Calculated properties

We ran the study of adsorption in HSE06 (starting from r2SCAN's structures) on the Co2AlSi2 (0001) surface in P-3m1 and found that its adsorption energy E_ads of H at the HSE06 level is -0.389 eV, its HSE06 adsorption energy of CO is -1.09 eV and its ΔE_ads(H) − ΔE_ads(CO) (HSE06) is 0.71 eV.